Computed values

Sr2NbSnO6 (P4/mmm)
functional: MACE-MPA-0 (machine-learned potential)
unit cell volume (10 atoms): 139.0 Å³

YbPt2AuB (P4mm)
functional: r2SCAN
unit-cell volume: 80.85 Å³
number of formula units Z: 1

TiVC (I-42d)
functional: PET-MAD-S 1.6 (machine-learned potential)
cell volume V: 288.0 Å³
number of atoms in the cell: 24
volume per atom: 12.00 Å³

TiAl (I4_1/amd)
functional: PBEsol
cell volume: 127.7 Å³
number of atoms in the cell: 8

As7P5Te12 (Cm)
functional: r2SCAN+D3(BJ)
volume of the conventional unit cell (48 atoms): 1245 Å³

CsSc4FePtTe2 (P4/mmm)
functional: r2SCAN
volume of the conventional unit cell (9 atoms): 245.1 Å³

PdNi (R-3m)
functional: PBEsol
cell volume V (hexagonal axes): 76.20 Å³
number of formula units Z: 3

Ni3Zn2Ga (P4/mmm)
functional: MACE-MPA-0 (machine-learned potential)
cell volume V: 73.31 Å³
number of formula units Z: 1

Ta4Nb2CN5 (Pm)
functional: PBEsol
volume of the unit cell: 136.4 Å³
number of atoms in the cell: 12

ZrNbCN (R3m)
functional: r2SCAN
unit cell volume (hexagonal axes, 12 atoms): 140.9 Å³

CaPd2Sb (Pnma)
functional: r2SCAN
unit cell volume (Z = 4): 337.1 Å³

cubic CdS (F-43m)
functional: PET-OMAD-S (machine-learned potential)
unit cell volume: 198.0 Å³
number of atoms in the cell: 8
volume per atom: 24.74 Å³

RuAsTe (P21/c)
functional: r2SCAN
volume of the conventional unit cell (12 atoms): 239.0 Å³

BeF2 (I-42d)
functional: B1WC
conventional cell volume (Z = 4): 160.2 Å³
volume per atom: 13.35 Å³

Ca2RhN2 (I4/mmm)
functional: r2SCAN-L
conventional cell volume: 157.6 Å³
number of formula units Z: 2

Sc7IrBr12 (R-3)
functional: r2SCAN+rVV10
unit cell volume (hexagonal axes): 1608 Å³
number of atoms in the cell: 60